Computed values

Ir2VIn (P4/mmm, #123) by r²SCAN -> energy above hull 71 meV/atom, cohesive energy 5.73 eV/atom, states at Fermi level 0.44 per eV per atom, unenhanced Sommerfeld coefficient 4.16 mJ/(mol K²), density 14.97 g/cm³, formation energy with spin-orbit coupling -0.390 eV/atom
La6AsSe5 (C2/m) by r2SCAN+rVV10 -> energy above hull 0.0 meV/atom, cohesive energy 5.72 eV/atom, states at Fermi level 0.54 per eV per atom, unenhanced Sommerfeld coefficient 15.2 mJ/(mol K²), density 6.37 g/cm³
Ca3Pd3In (Cmcm, #63) by r²SCAN -> energy above hull 22 meV/atom, cohesive energy 3.71 eV/atom, states at Fermi level 0.44 per eV per atom, unenhanced Sommerfeld coefficient 7.21 mJ/(mol K²), density 5.65 g/cm³
SmRuAsO (P4/nmm, #129) by r²SCAN -> energy above hull 0.0 meV/atom, states at Fermi level 0.22 per eV per atom, unenhanced Sommerfeld coefficient 2.12 mJ/(mol K²), density 8.36 g/cm³
Sr2PdAg2 (C2/m, #12) by r²SCAN -> energy above hull 38 meV/atom, cohesive energy 3.07 eV/atom, states at Fermi level 0.39 per eV per atom, unenhanced Sommerfeld coefficient 4.60 mJ/(mol K²), density 6.13 g/cm³
CuAuAl (I4mm, #107) by r²SCAN -> energy above hull 13 meV/atom, cohesive energy 3.92 eV/atom, states at Fermi level 0.25 per eV per atom, unenhanced Sommerfeld coefficient 1.74 mJ/(mol K²), density 11.08 g/cm³, formation energy with spin-orbit coupling -0.305 eV/atom
Sr2Zn6In (P-3m1) by r²SCAN -> energy above hull 78 meV/atom, cohesive energy 1.89 eV/atom, states at Fermi level 0.40 per eV per atom, unenhanced Sommerfeld coefficient 8.37 mJ/(mol K²), density 5.97 g/cm³
CaIn2Bi2 (Cmcm, #63) by r2SCAN+rVV10 -> energy above hull 77 meV/atom, cohesive energy 2.86 eV/atom, states at Fermi level 0.42 per eV per atom, unenhanced Sommerfeld coefficient 4.95 mJ/(mol K²), density 7.89 g/cm³, formation energy with spin-orbit coupling -0.352 eV/atom
Ag4ZnGa5 (C2/m, #12) by r²SCAN -> energy above hull 94 meV/atom, cohesive energy 2.64 eV/atom, states at Fermi level 0.28 per eV per atom, unenhanced Sommerfeld coefficient 6.6 mJ/(mol K²), density 7.95 g/cm³
Ce2Ni3Os (R-3m) by r²SCAN -> energy above hull 3 meV/atom, cohesive energy 5.33 eV/atom, states at Fermi level 1.09 per eV per atom, unenhanced Sommerfeld coefficient 15.42 mJ/(mol K²), density 11.36 g/cm³, formation energy with spin-orbit coupling -0.324 eV/atom
SmCoC2 (Cc) by r²SCAN -> energy above hull 0.0 meV/atom, states at Fermi level 0.16 per eV per atom, unenhanced Sommerfeld coefficient 1.52 mJ/(mol K²), density 7.75 g/cm³, net moment without 4f moments 0.00 μB per formula unit
Ni3Zn5 (I4/mmm, #139) by r²SCAN -> energy above hull 23 meV/atom, cohesive energy 2.87 eV/atom, states at Fermi level 0.35 per eV per atom, unenhanced Sommerfeld coefficient 6.64 mJ/(mol K²), density 8.63 g/cm³
La2Ru2Ga (Cmce, #64) by r²SCAN -> energy above hull 14 meV/atom, cohesive energy 5.12 eV/atom, states at Fermi level 0.59 per eV per atom, unenhanced Sommerfeld coefficient 7.00 mJ/(mol K²), density 8.31 g/cm³
Nb12AuGa3 (Pmmm) by r²SCAN -> energy above hull 37 meV/atom, cohesive energy 5.78 eV/atom, states at Fermi level 1.39 per eV per atom, unenhanced Sommerfeld coefficient 52.5 mJ/(mol K²), density 9.10 g/cm³, formation energy with spin-orbit coupling -0.223 eV/atom
Ba3La3Cu6O14 (Fmm2, #42) by r²SCAN -> energy above hull 12 meV/atom, cohesive energy 5.25 eV/atom, states at Fermi level 0.06 per eV per atom, unenhanced Sommerfeld coefficient 3.6 mJ/(mol K²), density 6.74 g/cm³
Nb3InSn (P21/m, #11) by r²SCAN -> energy above hull 70 meV/atom, cohesive energy 5.12 eV/atom, states at Fermi level 0.48 per eV per atom, unenhanced Sommerfeld coefficient 5.65 mJ/(mol K²), density 8.79 g/cm³, formation energy with spin-orbit coupling -0.129 eV/atom
Ta2CP (P63/mmc, #194) by r²SCAN -> energy above hull 23 meV/atom, cohesive energy 7.56 eV/atom, states at Fermi level 0.29 per eV per atom, unenhanced Sommerfeld coefficient 2.76 mJ/(mol K²), density 12.48 g/cm³, formation energy with spin-orbit coupling -0.828 eV/atom
Ti2RuIn (P4/mmm, #123) by r²SCAN -> energy above hull 109 meV/atom, cohesive energy 4.96 eV/atom, states at Fermi level 0.85 per eV per atom, unenhanced Sommerfeld coefficient 7.96 mJ/(mol K²), density 7.65 g/cm³
CoNi2AuN (P4/mmm) by r²SCAN -> energy above hull 10 meV/atom, cohesive energy 4.47 eV/atom, states at Fermi level 0.50 per eV per atom, unenhanced Sommerfeld coefficient 5.95 mJ/(mol K²), density 11.55 g/cm³, formation energy with spin-orbit coupling -0.028 eV/atom
HfZr2Ni2Pd2Sb4 (Pm, #6) by r²SCAN -> energy above hull 121 meV/atom, cohesive energy 4.77 eV/atom, states at Fermi level 0.27 per eV per atom, unenhanced Sommerfeld coefficient 7.0 mJ/(mol K²), density 8.92 g/cm³, formation energy with spin-orbit coupling -0.637 eV/atom
CaYMg2 (Fm-3m, #225) by r²SCAN -> energy above hull 30 meV/atom, cohesive energy 2.48 eV/atom, states at Fermi level 0.77 per eV per atom, unenhanced Sommerfeld coefficient 7.20 mJ/(mol K²), density 2.52 g/cm³
Zr2OsSi2 (P4/mbm) by r²SCAN -> energy above hull 12 meV/atom, cohesive energy 6.69 eV/atom, states at Fermi level 0.30 per eV per atom, unenhanced Sommerfeld coefficient 3.55 mJ/(mol K²), density 8.55 g/cm³, formation energy with spin-orbit coupling -0.923 eV/atom
Sc4PS3 (Cmmm, #65) by r²SCAN -> energy above hull 2 meV/atom, cohesive energy 5.59 eV/atom, states at Fermi level 0.45 per eV per atom, unenhanced Sommerfeld coefficient 8.56 mJ/(mol K²), density 3.54 g/cm³
La2Fe2O7 (Fd-3m, #227) by r2SCAN+U -> energy above hull 135 meV/atom, states at Fermi level 0.18 per eV per atom, unenhanced Sommerfeld coefficient 4.6 mJ/(mol K²), density 5.94 g/cm³
Ag2AuZn8 (C2/m) by r²SCAN -> energy above hull 102 meV/atom, cohesive energy 1.89 eV/atom, states at Fermi level 0.24 per eV per atom, unenhanced Sommerfeld coefficient 6.3 mJ/(mol K²), density 8.76 g/cm³, formation energy with spin-orbit coupling 0.005 eV/atom
ErCoGa5 (P4/mmm, #123) by r²SCAN -> energy above hull 0.0 meV/atom, states at Fermi level 0.25 per eV per atom, unenhanced Sommerfeld coefficient 4.13 mJ/(mol K²), density 8.19 g/cm³
CaIrCuSi2 (I-4m2, #119) by r²SCAN -> energy above hull 68 meV/atom, cohesive energy 5.15 eV/atom, states at Fermi level 0.38 per eV per atom, unenhanced Sommerfeld coefficient 4.50 mJ/(mol K²), density 7.12 g/cm³, formation energy with spin-orbit coupling -0.653 eV/atom
Ca2Ni7GaP3 (I-4m2, #119) by r²SCAN -> energy above hull 4 meV/atom, cohesive energy 4.54 eV/atom, states at Fermi level 0.47 per eV per atom, unenhanced Sommerfeld coefficient 14.4 mJ/(mol K²), density 6.08 g/cm³
LaHfNi4Al2 (P-6m2) by r²SCAN -> energy above hull 49 meV/atom, cohesive energy 5.04 eV/atom, states at Fermi level 0.73 per eV per atom, unenhanced Sommerfeld coefficient 13.68 mJ/(mol K²), density 7.77 g/cm³, formation energy with spin-orbit coupling -0.530 eV/atom
WIr8 (I4/mmm, #139) by r²SCAN -> energy above hull 0.0 meV/atom, cohesive energy 7.39 eV/atom, states at Fermi level 0.66 per eV per atom, unenhanced Sommerfeld coefficient 14.04 mJ/(mol K²), density 22.14 g/cm³, formation energy with spin-orbit coupling -0.167 eV/atom
HoIn3 (Pm-3m) by r²SCAN -> energy above hull 0.0 meV/atom, states at Fermi level 0.47 per eV per atom, unenhanced Sommerfeld coefficient 4.40 mJ/(mol K²), density 8.75 g/cm³
ZrCoSn (Pnma, #62) by r²SCAN -> energy above hull 85 meV/atom, cohesive energy 4.94 eV/atom, states at Fermi level 0.54 per eV per atom, unenhanced Sommerfeld coefficient 3.81 mJ/(mol K²), density 8.35 g/cm³, formation energy with spin-orbit coupling -0.378 eV/atom